Calculated properties

compound  symmetry  case  method  remark  result  experimental value
a-Fe0.68Co0.19Ta0.13  -  -  r2SCAN  a learned potential made the glass  density 9.624 g/cm³; mean coordination 12.8; mean bond length 2.625 Å; formation energy 0.0922 eV/atom  -
non-crystalline In0.53Ga0.28Sn0.12Hf0.07O1.59  -  -  r2SCAN+rVV10  a learned potential made the glass  density 6.659 g/cm³; Young's modulus 117.406 GPa; mean coordination of the cations 5.426; mean bond length 2.081 Å; formation energy -1.999 eV/atom  -
In4Bi3Sb  #215  -  r2SCAN+rVV10  -  density 6.77 g/cm³; energy above competing phases 3 meV/atom; cohesive energy 2.70 eV/atom; states at Fermi level 0.01 per eV per atom  -
MgMo2O7  #14  -  r2SCAN+U  -  density 3.44 g/cm³; energy above competing phases 8 meV/atom  -
non-crystalline Ta0.92Zr0.08O2.46  -  -  r2SCAN+rVV10  a learned potential made the glass  density 7.439 g/cm³; Young's modulus 94.770 GPa; mean coordination of the cations 5.747; mean bond length 1.971 Å; formation energy -3.066 eV/atom  -
Zn2SiO4-III  #62  -  r2SCAN  -  density 4.26 g/cm³; energy above competing phases 14 meV/atom; cohesive energy 4.93 eV/atom  Zn2SiO4 (willemite, R-3): density = 4 g/cm³
2H-SrCoO3  -  -  r2SCAN+U  elastically unstable  density 5.43 g/cm³  SrCoO3 (perovskite, Pm-3m): density = 5.605 g/cm³ (from unit-cell volume)
CdIn2GeAs4  I-42m  -  r2SCAN+rVV10  -  density 5.59 g/cm³; energy above competing phases 6 meV/atom; cohesive energy 3.11 eV/atom  -
Heusler TiCo2Ga  -  under biaxial strain of +4.5% in the (001) plane  r2SCAN  -  density 7.692 g/cm³; mean distance to the nearest neighbour 2.550 Å; shortest distance from Co to its first shell of neighbours 2.550 Å; longest distance from Co to its first shell of neighbours 2.550 Å; strain normal to the (001) plane -4.181 %  -
Y3Al2S6  C2/m  -  r2SCAN  -  density 3.792 g/cm³; mean distance to the nearest neighbour 2.521 Å; lattice constant a 6.353 Å; lattice constant b 11.24 Å; lattice constant c 6.603 Å; β of the conventional cell 107.7 °  -
InF3  #167  -  r2SCAN  -  density 4.82 g/cm³; cohesive energy 4.06 eV/atom  density = 4.39 g/cm³ (hexagonal, 298 K), cohesive energy = 4.31 eV per atom (heats of formation)
CaLa2CoO6  #14  -  r2SCAN+U  -  density 6.10 g/cm³; energy above competing phases 36 meV/atom  -